DFT results

- SrThCl6 (R-3, rhombohedral), +2.25% [11-20]/[0001] shear strain: r2SCAN+D4 lowest optical-branch frequency at the BZ center (negative for an imaginary mode) 49.14 cm^-1, mean electronic dielectric constant ε∞ 2.820, n_avg (long-wavelength limit, mean over directions) 1.679
- LaCuMgS3 (P21/m): r2SCAN meta-GGA magnitude of CQ(Cu) 3.90 MHz, maximum copper nuclear quadrupole resonance (NQR) frequency 1.96 MHz, EFG Vzz (Mg) -0.57 ×10²¹ V/m², Mg quadrupolar asymmetry parameter ηQ 0.39, magnitude of CQ(Mg) 2.75 MHz, maximum magnesium nuclear quadrupole resonance (NQR) frequency 0.802 MHz
- UBi2O6 (P-3m1, trigonal), (0001) in-plane biaxial strain of +1.5%: r2SCAN meta-GGA out-of-plane strain normal to (0001) -1.517 %
- amorphous Si0.76B0.24O1.88: r2SCAN+rVV10 (remark: a learned potential made the glass) ion-clamped dielectric constant 2.17, static dielectric constant ε0 3.78